[r2SCAN+D3(BJ)] As10Te3 (R-3m, #166), at 6 GPa: lattice parameter along the a axis = 3.802 Å, unit cell dimension c = 66.35 Å, crystallographic density Dx = 6.789 g/cc, mean nearest-neighbour (NN) spacing = 2.621 Å, shortest Te–X distance (X in the first shell) = 2.747 Å, maximum first-shell bond length around tellurium = 2.886 Å
[MS-PBEl] Na2LiFeH6 (P-3m1, #164), parallel spins: net spin moment = 0.10 μB per atom
[PET-OMat-S (machine-learned potential)] Ca5NbO6 (C2/m, #12), [100] axis strained uniaxially by +1.2%: cell volume per atom = 13.7 Å3/atom
[r2SCAN] Ca2RhPtSn4 (Amm2, #38): tin 5p occupation number per atom = 2.9, tin 5p band centre (filled states only, Fermi level at zero) = -3.22 eV
[r2SCAN] RuRh2Au (P4/mmm), 99Ru Mössbauer spectrum: isomer shift (IS) at the Ru site relative to Ru metal = 0.00 mm/s, quadrupole coupling eQV_zz at the Ru site = -0.18 mm/s, Ru-site Vzz = -2.33 ×10²¹ V/m², η of the EFG at Ru = 0.00
[r2SCAN+rVV10 with HSE06 band edges] InSbS3 (Pnma, #62), antimony antisite on the indium site, under the most favorable growth conditions for the defect (remark: further charges may be stable): midgap formation energy = 0.25 eV
[r2SCAN] Pd2AgAu (P2/m, #10): crystallographic density Dx = 13.37 g/cc, mean nearest-neighbour (NN) spacing = 2.829 Å, mean Ag–neighbor distance (12 nearest neighbors) = 2.832 Å, mean Au–neighbor distance (12 nearest neighbors) = 2.832 Å
[r2SCAN] SrZn2GaSi (I4mm, #107): ε2 at 3 eV excluding the intraband (Drude) term = 20, ε2 at 5 eV excluding the intraband (Drude) term = 6.4
[r2SCAN] HfMn3Ga8 (P3m1), at 1.5 GPa: volume change = -1.754 %
[r2SCAN + spin-orbit coupling] Li3SrCuN2 (I4_1md, #109): bandgap (r2SCAN, SOC included) = 0.52 eV
[r2SCAN+rVV10] aluminum (100) (Fm-3m) deposited on zinc oxide (10-10) (P6_3mc): shortest interatomic distance across the interface = 1.82 Å, potential step due to the interface dipole = -0.140 eV
[r2SCAN] delta-titanium(III) nitride, isolated Pd impurity (remark: it replaces Ti; with a chemical potential of -2.86 eV for the replaced atom): solution energy E_sol (elemental solute reference) = 3.41 eV
[GLLB-SC] Th3P4-type trihafnium tetranitride, +2.4% strain along [111], no Poisson relaxation: reciprocal of the direction-averaged inverse hole effective mass = 0.605 m_e
[r2SCAN] Si0.3Ta0.26Hf0.25Ti0.19O2.13 glass (remark: a learned potential made the glass): total dielectric constant (electronic + ionic) = 13.274
[r2SCAN with HSE06 band edges] alpha-Ga2O3 (R-3c), C on O's site: number of unpaired electrons in the +3 charge state = 1, number of unpaired electrons in the +2 charge state = 0.00, number of unpaired electrons in the 0 charge state = 0.00, number of unpaired electrons in the -1 charge state = 1, number of unpaired electrons in the -2 charge state = 0.00
[HSE06] manganese selenophosphate (R-3, #148), (10-11) face, top layer Se, then Mn, Se, Se and P, from the bulk band edges: CBM depth below vacuum = 3.31 eV